Computed values

formula & space group & functional & result \\
\hline
Mg2Pd3Ag3 & Pmmm & r2SCAN meta-GGA & distance to the convex hull 13 meV/atom; cohesive energy (E_coh) 3.44 eV atom⁻¹; Fermi-level density of states 0.19 per eV per atom; bare Sommerfeld coefficient 3.52 mJ/(mol K²); calculated density 8.91 g/cm3 \\
La₂MnIr₃P₄ & No. 115 & r2SCAN meta-GGA & distance to the convex hull 4 meV/atom; cohesive energy (E_coh) 5.73 eV atom⁻¹; Fermi-level density of states 0.28 per eV per atom; bare Sommerfeld coefficient 6.6 mJ/(mol K²); calculated density 9.93 g/cm3; formation enthalpy with spin-orbit coupling -1.118 eV atom⁻¹ \\
Zr₂Te₃ & No. 12 & r2SCAN+rVV10 & distance to the convex hull 45 meV/atom; cohesive energy (E_coh) 4.93 eV atom⁻¹; Fermi-level density of states 0.54 per eV per atom; bare Sommerfeld coefficient 6.40 mJ/(mol K²); calculated density 6.67 g/cm3; formation enthalpy with spin-orbit coupling -1.026 eV atom⁻¹ \\
YRh₃Zn₂ & No. 191 & r2SCAN meta-GGA & distance to the convex hull 74 meV/atom; cohesive energy (E_coh) 4.43 eV atom⁻¹; Fermi-level density of states 0.57 per eV per atom; bare Sommerfeld coefficient 8.10 mJ/(mol K²); calculated density 8.83 g/cm3 \\
TaWPd₆ & No. 25 & r2SCAN meta-GGA & distance to the convex hull 75 meV/atom; cohesive energy (E_coh) 5.31 eV atom⁻¹; Fermi-level density of states 0.54 per eV per atom; bare Sommerfeld coefficient 10.16 mJ/(mol K²); calculated density 13.88 g/cm3; formation enthalpy with spin-orbit coupling -0.245 eV atom⁻¹ \\
CaMg₃In₉ & No. 12 & r2SCAN meta-GGA & distance to the convex hull 72 meV/atom; cohesive energy (E_coh) 2.36 eV atom⁻¹; Fermi-level density of states 0.39 per eV per atom; bare Sommerfeld coefficient 12.0 mJ/(mol K²); calculated density 5.76 g/cm3 \\
MgV₄Ru₅ & No. 123 & r2SCAN meta-GGA & distance to the convex hull 7 meV/atom; cohesive energy (E_coh) 5.53 eV atom⁻¹; Fermi-level density of states 0.74 per eV per atom; bare Sommerfeld coefficient 17.5 mJ/(mol K²); calculated density 8.89 g/cm3 \\
Rb2UPuSe6 & Fm-3m & r2SCAN+rVV10 & distance to the convex hull 101 meV/atom; cohesive energy (E_coh) 4.13 eV atom⁻¹; Fermi-level density of states 0.31 per eV per atom; bare Sommerfeld coefficient 7.4 mJ/(mol K²); calculated density 5.84 g/cm3; formation enthalpy with spin-orbit coupling -1.396 eV atom⁻¹ \\